Q: What does r2SCAN give for Sr2PdCu4Ge3 (P-4m2)?
A: The stiffness matrix element C11 is 136 GPa, the stiffness matrix element C12 is 42.9 GPa, the stiffness matrix element C13 is 69.8 GPa, the stiffness matrix element C33 is 128 GPa, the stiffness matrix element C44 is 38.5 GPa and the stiffness matrix element C66 is 26.0 GPa.

Task: estimate the r²SCAN+U result for orthorhombic La2CoO4 (Cmce).
Answer: stiffness matrix element C44 65.1 GPa, stiffness matrix element C55 80.0 GPa and stiffness matrix element C66 61.1 GPa